Calculated properties

## GeB2O5 [P1]
r2SCAN+rVV10 results
calculated single-layer band gap: 5.94 eV
calculated E_g,dir (monolayer): 5.96 eV

## Au2SiS3 [Cmc21]
HSE06 results
calculated single-layer band gap: 2.79 eV

## AgMoCl4 [C2/c]
HSE06 results
calculated single-layer band gap: 3.28 eV

## In2SeS2 [P-3m1]
HSE06 results
calculated single-layer band gap: 1.39 eV